crystal & symmetry & theory & energy above the hull (EAH) [meV per atom] & energy of cohesion [eV atom⁻¹] & density of states at the Fermi energy [per eV per atom] & Sommerfeld constant without mass enhancement [mJ/(mol K²)] & ρ_calc [g cm⁻³] \\
\hline
Mn22GaC6 & #2 & r2SCAN & 87 & 4.13 & 0.59 & 40.6 & 7.23 \\